First-principles data

compound	space group	functional	result	experimental value
Ag₂Te₃	R3̄m	r2SCAN+rVV10	mean Ag Bader volume 19.5 Å^3; mean Te Bader volume 29.4 Å^3	-
Ce₂O(AsO₄)₂	Cmce	DFT-r2SCAN	effective mass of electrons 40.00 m_e	-
Rb₃AgF₇	P4/mbm	DFT-r2SCAN	highest spin moment in any atom-centred sphere 0.40 μ_B; min E(other magnetic orders) − min E(altermagnetic orders) -0.7 meV per magnetic atom	-
Zn₂Al₃CrO₈	R3̄m	r2SCAN+U	electron effective mass in the ab plane 1.7 m_e; effective electron mass in the c direction 1.2 m_e	-
AgCrHfS4	P2	DFT-r2SCAN	effective mass of electrons 1.20 m_e	-
C₁₄H₆Cl₂F₄N₆	P2₁/c	r2SCAN + SOC	spin splitting of the valence band 0.00 meV; coefficient α of the SOC-induced valence-band spin splitting 0.00 eV Å; conduction-band spin splitting Δ_c 0.00 meV; SOC-induced spin-splitting parameter α (conduction band) 0.00 eV Å	-
Rh (metallic rhodium)	Amm2	DFT-r2SCAN	E_f 0.21 eV/atom	-
Pd₂GeO₆	C2/m	r2SCAN+rVV10	ΔE_hull 76 meV/atom; atomisation energy per atom 4.23 eV/atom; crystallographic density D_x 6.31 g/cm3	-
Bi (bismuth)	Pnma	HSE03	calculated bandgap energy 0.00 eV	Bi (phase not stated): band gap = 0.8 eV (monolayer, planar honeycomb bonded to SiC(0001), topologically nontrivial gap)
C₁₃H₁₄Cl₂CoN₂	Imm2	r2SCAN+rVV10	one-dimensional r.m.s. amplitude of vibration of nitrogen atoms at 298 K 0.159 angstrom; one-dimensional r.m.s. amplitude of vibration of hydrogen atoms at 298 K 0.224 angstrom; one-dimensional r.m.s. amplitude of vibration of cobalt atoms at 298 K 0.150 angstrom; one-dimensional r.m.s. amplitude of vibration of carbon atoms at 298 K 0.150 angstrom; one-dimensional r.m.s. amplitude of vibration of chlorine atoms at 298 K 0.169 angstrom	-
Sn₃O(PO₄)₃	P2₁/m	DFT-r2SCAN	N(E_F) with SOC 0.08 per eV per atom	-
Li₂Ba₂SbAs	P6̄m2	r2SCAN+rVV10 shifted to the HSE06 gap	calculated optical absorption onset relative to E_g 0.18 eV; lowest photon energy with direct absorption coefficient α_dir ≥ 10 μm⁻¹ 2.09 eV; direct-transition absorption coefficient α(589 nm) 11 per μm; ideal PCE at 0.5 μm absorber thickness (direct transitions only) 26.6 %	-